Simulation summary

According to r²SCAN+rVV10 shifted to the HSE06 gap, monoclinic LiSr2CeTe4 in P2/m, #10 has a calculated E_onset − E_g of 0.93 eV, a lowest photon energy with direct absorption coefficient α_dir ≥ 10 μm⁻¹ of 3.19 eV, a coefficient of direct absorption for 589 nm light of 0.12 per μm and a η_max of an ideal 0.5 μm thick solar cell (direct transitions only) of 8.9 %.
According to r²SCAN shifted to the HSE06 gap, orthorhombic AgCrTiS4 in I212121, #24 has a calculated E_onset − E_g of 0.14 eV, a lowest photon energy with direct absorption coefficient α_dir ≥ 10 μm⁻¹ of 1.40 eV, a coefficient of direct absorption for 589 nm light of 26 per μm and a η_max of an ideal 0.5 μm thick solar cell (direct transitions only) of 20.9 %.
At the r²SCAN shifted to the HSE06 gap level, Ga5P3Te2S in Pmm2 shows a calculated E_onset − E_g of 0.51 eV, a lowest photon energy with direct absorption coefficient α_dir ≥ 10 μm⁻¹ of 2.86 eV, a coefficient of direct absorption for 589 nm light of 0.80 per μm and a η_max of an ideal 0.5 μm thick solar cell (direct transitions only) of 16.6 %.
According to r²SCAN shifted to the HSE06 gap, monoclinic BaAg2RuF8 in P2/m, #10 has a calculated E_onset − E_g of 0.05 eV, a lowest photon energy with direct absorption coefficient α_dir ≥ 10 μm⁻¹ of 2.83 eV, a coefficient of direct absorption for 589 nm light of 0.00 per μm and a η_max of an ideal 0.5 μm thick solar cell (direct transitions only) of 9.7 %.
At the r²SCAN+rVV10 shifted to the HSE06 gap level, tetragonal BiIn2Te4 in P4/nnc, #126 shows a calculated E_onset − E_g of 0.25 eV, a lowest photon energy with direct absorption coefficient α_dir ≥ 10 μm⁻¹ of 2.33 eV, a coefficient of direct absorption for 589 nm light of 3.2 per μm and a η_max of an ideal 0.5 μm thick solar cell (direct transitions only) of 23.0 %.
According to r²SCAN shifted to the HSE06 gap, tetragonal BiGaCrO6 in P42nm, #102 has a calculated E_onset − E_g of 0.18 eV, a lowest photon energy with direct absorption coefficient α_dir ≥ 10 μm⁻¹ of 2.50 eV, a coefficient of direct absorption for 589 nm light of 0.00 per μm and a η_max of an ideal 0.5 μm thick solar cell (direct transitions only) of 9.9 %.
According to r²SCAN+U shifted to the HSE06 gap, tetragonal MnAuPaO6 in P42nm, #102 has a calculated E_onset − E_g of 0.01 eV, a coefficient of direct absorption for 589 nm light of 7.2 per μm and a η_max of an ideal 0.5 μm thick solar cell (direct transitions only) of 33.2 %.
At the r²SCAN shifted to the HSE06 gap level, triclinic YAl2B28 in P1, #1 shows a calculated E_onset − E_g of 0.13 eV, a lowest photon energy with direct absorption coefficient α_dir ≥ 10 μm⁻¹ of 0.79 eV, a coefficient of direct absorption for 589 nm light of 8.3 per μm and a η_max of an ideal 0.5 μm thick solar cell (direct transitions only) of 9.5 %.
At the r²SCAN shifted to the HSE06 gap level, Li2GeSiSe4 in Pmn21 shows a calculated E_onset − E_g of 0.36 eV, a lowest photon energy with direct absorption coefficient α_dir ≥ 10 μm⁻¹ of 2.41 eV, a coefficient of direct absorption for 589 nm light of 0.00 per μm and a η_max of an ideal 0.5 μm thick solar cell (direct transitions only) of 12.7 %.
At the r²SCAN+rVV10 shifted to the HSE06 gap level, CeIn2PuSe4 in P2/m shows a calculated E_onset − E_g of 0.02 eV, a lowest photon energy with direct absorption coefficient α_dir ≥ 10 μm⁻¹ of 2.84 eV, a coefficient of direct absorption for 589 nm light of 1.4 per μm and a η_max of an ideal 0.5 μm thick solar cell (direct transitions only) of 19.0 %.
At the r²SCAN+rVV10 shifted to the HSE06 gap level, Ag2GeTeS2 in Imm2 shows a calculated E_onset − E_g of 0.04 eV, a lowest photon energy with direct absorption coefficient α_dir ≥ 10 μm⁻¹ of 2.08 eV, a coefficient of direct absorption for 589 nm light of 11 per μm and a η_max of an ideal 0.5 μm thick solar cell (direct transitions only) of 29.5 %.
At the r²SCAN shifted to the HSE06 gap level, CuAsOSe in P21 shows a calculated E_onset − E_g of 0.20 eV, a lowest photon energy with direct absorption coefficient α_dir ≥ 10 μm⁻¹ of 2.61 eV, a coefficient of direct absorption for 589 nm light of 4.7 per μm and a η_max of an ideal 0.5 μm thick solar cell (direct transitions only) of 23.6 %.
At the r²SCAN+U shifted to the HSE06 gap level, tetragonal CuMg30MnO32 in P4/mmm, #123 shows a calculated E_onset − E_g of 0.21 eV, a lowest photon energy with direct absorption coefficient α_dir ≥ 10 μm⁻¹ of 2.30 eV, a coefficient of direct absorption for 589 nm light of 0.084 per μm and a η_max of an ideal 0.5 μm thick solar cell (direct transitions only) of 14.3 %.
According to r²SCAN+U+rVV10 shifted to the HSE06 gap, monoclinic RbAgFeBr5 in C2/c, #15 has a calculated E_onset − E_g of 0.00 eV, a lowest photon energy with direct absorption coefficient α_dir ≥ 10 μm⁻¹ of 1.86 eV, a coefficient of direct absorption for 589 nm light of 7.3 per μm and a η_max of an ideal 0.5 μm thick solar cell (direct transitions only) of 27.0 %.
At the r²SCAN shifted to the HSE06 gap + SOC level, Bi2TeS2 in R-3m shows a calculated E_onset − E_g of 0.05 eV, a lowest photon energy with direct absorption coefficient α_dir ≥ 10 μm⁻¹ of 1.25 eV, a coefficient of direct absorption for 589 nm light of 56 per μm and a η_max of an ideal 0.5 μm thick solar cell (direct transitions only) of 22.4 %.
According to r²SCAN+rVV10 shifted to the HSE06 gap, hexagonal CsNpTe2 in P63/mmc, #194 has a calculated E_onset − E_g of 0.45 eV, a lowest photon energy with direct absorption coefficient α_dir ≥ 10 μm⁻¹ of 2.24 eV, a coefficient of direct absorption for 589 nm light of 7.0 per μm and a η_max of an ideal 0.5 μm thick solar cell (direct transitions only) of 17.8 %.
At the r²SCAN shifted to the HSE06 gap level, orthorhombic Ag5SbS4 in Immm, #71 shows a calculated E_onset − E_g of 0.93 eV, a lowest photon energy with direct absorption coefficient α_dir ≥ 10 μm⁻¹ of 1.53 eV, a coefficient of direct absorption for 589 nm light of 30 per μm and a η_max of an ideal 0.5 μm thick solar cell (direct transitions only) of 5.6 %.
According to r²SCAN+rVV10 shifted to the HSE06 gap, monoclinic C14H12O6S3 in C2/c, #15 has a calculated E_onset − E_g of 0.00 eV, a lowest photon energy with direct absorption coefficient α_dir ≥ 10 μm⁻¹ of 2.57 eV, a coefficient of direct absorption for 589 nm light of 0.00 per μm and a η_max of an ideal 0.5 μm thick solar cell (direct transitions only) of 12.7 %.
At the r²SCAN+rVV10 shifted to the HSE06 gap level, tetragonal BaLa2PtTe5 in P4/mbm, #127 shows a calculated E_onset − E_g of 0.64 eV, a lowest photon energy with direct absorption coefficient α_dir ≥ 10 μm⁻¹ of 1.78 eV, a coefficient of direct absorption for 589 nm light of 13 per μm and a η_max of an ideal 0.5 μm thick solar cell (direct transitions only) of 13.4 %.
According to r²SCAN+rVV10 shifted to the HSE06 gap, In2NpBr4F2 in C2/m has a calculated E_onset − E_g of 0.10 eV, a lowest photon energy with direct absorption coefficient α_dir ≥ 10 μm⁻¹ of 4.16 eV, a coefficient of direct absorption for 589 nm light of 0.00 per μm and a η_max of an ideal 0.5 μm thick solar cell (direct transitions only) of 13.1 %.
At the r²SCAN shifted to the HSE06 gap + SOC level, monoclinic CsBiSnTe3 in P21/m, #11 shows a calculated E_onset − E_g of 0.15 eV, a lowest photon energy with direct absorption coefficient α_dir ≥ 10 μm⁻¹ of 1.38 eV, a coefficient of direct absorption for 589 nm light of 28 per μm and a η_max of an ideal 0.5 μm thick solar cell (direct transitions only) of 19.7 %.
According to r²SCAN+U+rVV10 shifted to the HSE06 gap, triclinic manganic chloride in P-1, #2 has a calculated E_onset − E_g of 0.04 eV, a lowest photon energy with direct absorption coefficient α_dir ≥ 10 μm⁻¹ of 2.73 eV, a coefficient of direct absorption for 589 nm light of 0.00 per μm and a η_max of an ideal 0.5 μm thick solar cell (direct transitions only) of 14.7 %.
According to r²SCAN+rVV10 shifted to the HSE06 gap, orthorhombic Fr2Li2HfTe4 in C222, #21 has a calculated E_onset − E_g of 0.55 eV, a lowest photon energy with direct absorption coefficient α_dir ≥ 10 μm⁻¹ of 3.27 eV, a coefficient of direct absorption for 589 nm light of 0.00 per μm and a η_max of an ideal 0.5 μm thick solar cell (direct transitions only) of 4.3 %.
According to r²SCAN+rVV10 shifted to the HSE06 gap, triclinic In3AsSe6 in P-1, #2 has a calculated E_onset − E_g of 0.59 eV, a lowest photon energy with direct absorption coefficient α_dir ≥ 10 μm⁻¹ of 2.23 eV, a coefficient of direct absorption for 589 nm light of 5.1 per μm and a η_max of an ideal 0.5 μm thick solar cell (direct transitions only) of 14.9 %.